{"compound": "NaAg2BiBr6", "space_group": "#146", "system": "platinum-on-sodium substitution, 1 of 4 replaced", "method": "hybrid DFT (HSE06)", "remark": "doubtful", "total magnetic moment per cell [μB]": 0.250, "maximum site-projected spin moment [μB]": 0.208}